r2SCAN predicts that a (110)-oriented surface of L21 AlHfCu<sub>2</sub> (slab: large) has an adsorption energy of CO by r2SCAN of -2.539 eV.